When KBaFeWO5F (space group C2) is calculated with r2SCAN+U, the net moment is 0.00 μB/atom.

We ran DFT-r2SCAN on Y$_3$Co$_2$B$_2$N$_3$ (space group I4/mmm) and found that its quadrupole coupling size (B) is 0.737 MHz and its highest NQR line (B) is 0.368 MHz.

We ran DFT-r2SCAN on Mg$_2$RhAl$_6$ (space group P-3m1) and found that its electrons per atom (filled shells, Rh 4d) is 8.6, its band centre from the Fermi level (filled shells, Rh 4d) is -3.07 eV, its electrons per atom (filled shells, Al 3p) is 2.4 and its band centre from the Fermi level (filled shells, Al 3p) is -3.76 eV.

When a disordered solid solution of NiAl$_{0.233}$Zn$_{0.767}$ (space group Pm-3m) is calculated with DFT-r2SCAN, the mixing energy is 0.4 meV/atom, the interaction parameter is 0.005 eV per shared site, the net spin moment is 0.00 μB/atom, the density is 8.23 g/cm³ and the volume above Vegard's law is 0.0 %.

When Ti$_5$Ru$_4$Pd (space group P4/mmm) is calculated with DFT-r2SCAN, the elastic constant (C11) is 377 GPa, the elastic constant (C12) is 127 GPa, the elastic constant (C13) is 157 GPa, the elastic constant (C33) is 297 GPa, the elastic constant (C44) is 83.1 GPa and the elastic constant (C66) is 82.5 GPa.

When glassy (SiO$_2$)$_{0.514}$(BaO)$_{0.343}$(B$_2$O$_3$)$_{0.103}$(La$_2$O$_3$)$_{0.04}$ is calculated with r2SCAN+rVV10 (remark: a learned potential made the glass), the density is 3.845 g/cm³, the Young's modulus is 52.857 GPa, the mean coordination of the cations is 5.176, the mean bond length is 2.220 Å and the formation energy is -3.108 eV/atom.

When Cs$_2$HgI (space group Cmcm) is calculated with DFT-HSE06, the calculated band gap with spin-orbit coupling is 0.00 eV.

When Fr2PuI6 (space group Fm-3m) is calculated with r2SCAN+U, the energy above hull is 0.0 meV/atom and the density is 5.46 g/cm³.

We ran HSE06 with spin-orbit coupling where it matters, at 300 K on Tl$_2$CaS$_2$ (space group R-3m) and found that its density-of-states mass of the holes in HSE06 is 0.41 mₑ and its density-of-states mass of the electrons in HSE06 is 2.44 mₑ.

When an isolated Mn impurity in In$_4$As$_3$Se (space group I-42m) is calculated with r2SCAN+rVV10 (remark: it replaces In; with a chemical potential of -0.58 eV for the replaced atom), the heat of solution from its element is -1.36 eV.

We ran DFT-r2SCAN on the (101) surface of LaCo2Ge2 (space group I4/mmm) (ending in Ge over Co) and found that its moment within spheres of topmost atoms (Co) is 1.27 μB.

When Sc$_2$RuZn (space group P4/mmm) is calculated with DFT-r2SCAN, the elastic constant (C11) is 195 GPa, the elastic constant (C12) is 73.9 GPa, the elastic constant (C13) is 74.3 GPa, the elastic constant (C33) is 134 GPa, the elastic constant (C44) is 52.2 GPa and the elastic constant (C66) is 56.5 GPa.

When PdAu$_4$Zn$_5$ (space group P4/mmm) is calculated with DFT-r2SCAN, the nearest neighbours (Pd–Zn) is 2.64 Å and the nearest neighbours (Au–Zn) is 2.73 Å.

We ran r2SCAN with HSE06 band edges on lanthanum replacing barium (LaBa) in Ba$_2$TiO$_4$ (dibarium titanate) (space group P2$_1$/c) (site 4e at 0.03 -0.0 0.3) and found that its zero phonon line (hole capture at charge 0) is 4.57 eV, its relaxation energy (hole capture at charge 0) is 1.34 eV, its mean phonon energy (hole capture at charge 0) is 62 meV, its lower bound on the Huang Rhys factor (hole capture at charge 0) is 21.7, its classical barrier to nonradiative capture (hole capture at charge 0) is 1.95 eV and its emission peak if radiative (hole capture at charge 0) is 3.23 eV.

We ran DFT-r2SCAN on BaFe$_2$As$_2$ (barium iron arsenide) (space group I4/mmm) and found that its interband ε2 (3 eV) is 8.4 and its interband ε2 (5 eV) is 9.0.

When Na$_2$Tl$_3$GaBr$_6$ (space group C2/m) is calculated with r2SCAN+rVV10, the nearest neighbours (Na–Br) is 2.95 Å, the nearest neighbours (Ga–Br) is 3.07 Å and the nearest neighbours (Tl–Br) is 3.22 Å.